DFT results

At the DFT (r2SCAN) level, Au₉LaZn₃ (C2/m) shows a density of 14.8 g/cm³.
At the r2SCAN with HSE06 band edges level, a N substitutional on O (N_O) in magnesium aluminate spinel shows a transition level above valence band (+3/+2) of 0.78 eV, a transition level below conduction band (+3/+2) of 6.40 eV, a transition level above valence band (+2/+1) of 1.11 eV, a transition level below conduction band (+2/+1) of 6.07 eV, a transition level above valence band (+1/0) of 1.64 eV and a transition level below conduction band (+1/0) of 5.54 eV.
According to r2SCAN+U, BaCoSbO5 (C2/c) has an energy above hull of 75 meV/atom, a density of 5.79 g/cm³ and a formation energy with spin-orbit coupling of -1.940 eV/atom.
At the DFT (r2SCAN) level, As₃Mg₂V (Cmc2₁) (remark: doubtful: the gap is so narrow that the bands may be inverted) shows a hole mass (harmonic mean over directions) of 0.543 m_e.
At the hybrid DFT (HSE06) level, Mg2Au3SbO6 (C2/m) shows a theoretical least direct gap of 1.70 eV, a theoretical band gap with spin-orbit coupling of 1.44 eV, a density of 9.13 g/cm³ and an energy above competing phases of -2 meV/atom.
According to DFT (r2SCAN), hexagonal zinc sulfide (biaxially strained by +2% in the (10-10) plane) has a lattice constant c of 6.369 Å, a density of 4.037 g/cm³, a mean distance to the nearest neighbour of 2.342 Å, a shortest distance from Zn to its first shell of neighbours of 2.342 Å, a longest distance from Zn to its first shell of neighbours of 2.367 Å and a strain normal to the (10-10) plane of -1.565 %. In experiments on unstrained ZnS (wurtzite 2H, P63mc), the density is 4.09 g/cm³ (X-ray density). In experiments on unstrained ZnS (wurtzite, P63mc), a = 3.82, c = 6.25 Å.
According to DFT (PBEsol), O₁₂Re₃U (Im-3m) has a bulk modulus of 216 GPa.
At the hybrid DFT (HSE06) level, AlH₆K₂Na (Fm-3m) shows a theoretical least direct gap of 3.94 eV and a theoretical band gap with spin-orbit coupling of 3.49 eV.
According to r2SCAN+rVV10, K2ZrI4Cl2 (C2/m) has a band centre from the valence band top (filled shells, Cl 3p) of -2.78 eV.
At the DFT (r2SCAN) level, LaBiO3 (P21/m) shows a mean electron mass of 1.80 electron masses.
At the r2SCAN+rVV10 level, orthorhombic Ba₃P₄(010) on hexagonal MoTe₂(0001) shows a work of separation of 0.426 J/m², a shortest distance across of 3.47 Å and an interface dipole of -1.31 eV.
According to DFT (r2SCAN), NiPY (10-10) (P6₃/mmc) (terminated by 0.5 Y (out of 2 Y) over Ni (out of NiP), P (out of NiP), 1.5 Y (out of 2 Y) and NiP) has a work function of 2.9 eV.